Computed values

HSE06 hybrid DFT run on CsHgMoCl6 (space group P312) finished: largest magnitude of the magnetisation integrated over one Mo-centred atomic sphere = 2.10 μB